Simulation summary

We ran r²SCAN+rVV10 on Cu2P8Se3Br2 (Pbcm) and found that its geometric thickness of one layer (without vdW radii) is 8.14 Å, its bulk interlayer spacing is 8.74 Å and its shortest interlayer contact is 3.38 Å.

We ran r²SCAN+rVV10 on amorphous Si93Sr7 oxynitride with 67% N (remark: a learned potential made the glass) and found that its ⟨Z*⟩ of N is -2.33 e, its ⟨Z*⟩ of O is -1.98 e, its ⟨Z*⟩ of Si is 3.25 e and its ⟨Z*⟩ of Sr is 2.54 e.

When CaPtGa6 (P4/mmm) (-1% (001) biaxial strain) is calculated with OFR2, the density of states within about 0.2 eV of the Fermi energy is 0.295 states/eV per atom.

When a silver dopant on a gold site in YAu4 (C2/m) (sublattice concentration 1/24) is calculated with MACE-MPA-0 (machine-learned potential), the substitution energy is 0.27 eV.

When SmDyS2I2 (Pmm2) is calculated with r²SCAN+rVV10 (remark: 4f levels left out), the energy above the hull (EAH) is 22 meV per atom, the mass density is 5.02 g/cm^3 and the formation energy with SOC is -2.050 eV atom⁻¹.

When Cu2ZnSiTe4 (001) on Mg2NF (001) is calculated with r²SCAN+rVV10 with HSE06 band edges, the valence band offset ΔEv (positive if lower in Mg2NF) is 1.33 eV and the conduction band offset ΔEc (positive if lower in Mg2NF) is -1.46 eV.

We ran r²SCAN+rVV10 on a SbSiTe3(10-17) slab (R-3) (outermost layer Te, subsurface Te (out of SiTe), Si (out of SiTe), Sb, Te and Te) and found that its E_surf is 0.28 J/m².

When Cs3Tm2BiSe6 (C2/m) is calculated with r²SCAN+rVV10, the minimum thulium–selenium bond distance d_min is 2.85 Å, the minimum bismuth–selenium bond distance d_min is 2.95 Å and the minimum cesium–selenium bond distance d_min is 3.51 Å.

When Cs2NaPuBr6 (Fm-3m) is calculated with r²SCAN+rVV10, the energy above the hull (EAH) is 0.0 meV per atom, the energy of cohesion is 3.53 eV atom⁻¹, the mass density is 4.60 g/cm^3 and the formation energy with SOC is -1.987 eV atom⁻¹.

We ran r²SCAN+rVV10 on C23H14O (P-1) and found that its calculated band gap is 1.95 eV.

We ran r²SCAN+rVV10 on a film of LiF (100) on Rb2CaH4 (001) and found that its ideal work of separation is 0.241 J/m², its smallest cross-interface atomic separation is 2.18 Å and its interface dipole is 0.455 eV.

We ran r2SCAN on Rb2LiIrF6 (Fm-3m) and found that its electron effective mass is 3.00 m₀.

We ran r2SCAN on HfAu3 (I4/mmm) and found that its E_form is -0.45 eV atom⁻¹.

When MgHf2Pd2 (P4/mbm) is calculated with r2SCAN, the size of the Hf NMR quadrupolar coupling CQ is 1199 MHz, the max. NQR freq. (Hf) is 241 MHz, the EFG tensor eigenvalue Vzz for Pd is 9.63 ×10²¹ V/m², the η of the EFG at Pd is 0.38, the size of the Pd NMR quadrupolar coupling CQ is 154 MHz and the max. NQR freq. (Pd) is 44.9 MHz.

When Nb2V3Mo (R-3m) (-2% (0001) biaxial strain) is calculated with mBEEF, the strain energy Es is 11.48 meV per atom and the mean biaxial stress (tension positive) is -6.269 GPa.

When NaBiWO4(SO4) (I-4) is calculated with r²SCAN shifted to the HSE06 gap+SOC, the long-wavelength refractive index is 2.02, the electronic contribution to the dielectric constant is 4.10, the refractive index n (λ = 589 nm) is 2.08, the long-wavelength Δn is 0.003, the birefringence at 589 nm is 0.001 and the Abbe value is 25.

We ran r²SCAN+U and HSE06 on CrGeSbO6 (P4_2nm) (remark: signs depend on the cell's orientation) and found that its e15 is -0.03 C/m2, its e31 is 0.00 C/m2 and its e33 is -0.01 C/m2.

When Pd2Cu6Ge (C2/m) is calculated with r2SCAN, the germanium 4p occupation number per atom is 3.1 and the occupied Ge 4p band center relative to the Fermi level is -4.15 eV.

We ran r2SCAN on NaDyS2 (R-3m) and found that its ab-plane hole mass is 0.79 m₀ and its mh* (∥ c) is 2.5 m₀.

When LaBiO4 (I4_1/a) is calculated with r2SCAN (remark: doubtful: two programs disagree under PBEsol), the total (electronic + ionic) dielectric constant is 36.1.

When C16H6O8Pb2 (C2/m) is calculated with r²SCAN+rVV10 and r²SCAN, the Fröhlich electron-phonon coupling parameter for holes is 5.19, the hole-polaron binding energy Eb is 161 meV and the effective longitudinal optical phonon frequency is 28 meV.

When Rb3Ca2F7 (I4/mmm) is calculated with DD-RSH-CAM with spin-orbit coupling, the calculated band gap is 12.48 eV.

When V2SiO4 (Fd-3m) is calculated with r²SCAN+U (remark: without LO-TO splitting), the ω_max(Γ) is 860 cm-1.

We ran PBEsol on Mn2GeSe4 (I-42m) (-0.8% uniaxial strain along [001]) and found that its net magnetization is 0.00 μB per atom.

When a Mg5SeS4(110) slab (I4/mmm) is calculated with r2SCAN, the E_surf is 0.44 J/m².

We ran r²SCAN shifted to the HSE06 gap on TiCoBeGa (F-43m) and found that its long-wavelength refractive index is 4.85, its electronic contribution to the dielectric constant is 23.5, its refractive index n (λ = 589 nm) is 5.57, its energy at which direct absorption first reaches 1 per micrometre is 1.83 eV, its calculated absorption onset energy minus bandgap is 1.06 eV and its energy at which direct absorption first reaches 10 per micrometre is 1.83 eV.

When CoSnGe (F-43m) is calculated with r2SCAN, the cobalt 3d occupation number per atom is 8.1, the occupied Co 3d band center relative to the Fermi level is -1.41 eV, the tin 5s occupation number per atom is 1.3, the occupied Sn 5s band center relative to the Fermi level is -7.70 eV, the tin 5p occupation number per atom is 2.5 and the occupied Sn 5p band center relative to the Fermi level is -3.96 eV.

When holes in MgAs2O6 (P-31m) is calculated with r²SCAN+SOC, the S at carrier concentration 1e+18 cm⁻³ and T = 900 K is 917 uV/K, the S at carrier concentration 1e+19 cm⁻³ and T = 900 K is 719 uV/K, the S at carrier concentration 1e+20 cm⁻³ and T = 900 K is 520 uV/K and the S at carrier concentration 1e+21 cm⁻³ and T = 900 K is 322 uV/K.

We ran r2SCAN on HfTaN3 (Cmcm) and found that its volume is 11.0 Å^3/atom.

We ran r2SCAN on CaCoNi (Imma) and found that its imaginary part of the interband dielectric function at 3 eV is 9.8 and its imaginary part of the interband dielectric function at 5 eV is 6.1.

When Mg3PdZn2 (Cmmm) is calculated with r2SCAN, the colour parameter L* is 92, the colour parameter a* is 0.00, the CIELAB b* (+ yellow, − blue) is 2 and the chroma (C*ab) is 2.

We ran r²SCAN+U+rVV10 on NaCoBr3 (Ama2) and found that its m*e (∥ layers) is 11 m₀, its DOS effective mass md* of the conduction band is 13 m₀, its Nc at 300 K is 1.2e+21 cm^-3, its gap to the next-higher conduction band in the same spin channel is 0.00 eV, its hole effective mass is 2.7 m₀ and its hole effective mass parallel to the layers is 1.8 m₀.